Calculated properties

crystal	space group	system	functional	remark	Seebeck coefficient (1e+18 cm⁻³ doping, 300 K) [μV/K]	Seebeck coefficient (1e+19 cm⁻³ doping, 300 K) [μV/K]	Seebeck coefficient (1e+20 cm⁻³ doping, 300 K) [μV/K]	Seebeck coefficient (1e+21 cm⁻³ doping, 300 K) [μV/K]
tetragonal K2UGeO6	P42/m, no. 84	n-type conduction	HSE06 + spin-orbit coupling	The electrons are so heavy that they may hop rather than move in bands, which the calculation assumes	-784	-586	-387	-182